First-principles data

At the PET-OMAD-S (machine-learned potential) level, MgZrRu4 (space group F-43m) (+2% biaxial strain in the (001) plane) shows a volume per atom of 15.9 Å³/atom. According to DFT (PBEsol), ordered Mg0.5Cd0.5Se0.5Te0.25S0.25 (space group P1) has a volume per atom of 27.7 Å³/atom. According to r2SCAN meta-GGA, ordered AgGaSe0.5S1.5 (space group C2) has a % change in a per 1% change in cell volume of 0.38, a Δb/b (%) per 1% ΔV/V of 0.34 and a % change in c per 1% change in cell volume of 0.23. At the r²SCAN+rVV10 level, the strontium bismuth oxide SrBi5O9 (space group P1) shows a C24 of -0.5 GPa, a C25 of -2.1 GPa, a C26 of -9.2 GPa, a C34 of 0.7 GPa, a C35 of -0.8 GPa and a C36 of -3.9 GPa.